First-principles data

According to DFT (r2SCAN), monoclinic ordered BeSnAs1.5P0.5 (space group C2, #5) has a hole effective mass mh* at 13° from the (001) normal of 0.23 m₀, a hole mass along the b-axis of 0.33 m₀ and a hole effective mass at 13° from the a axis of 0.67 m₀.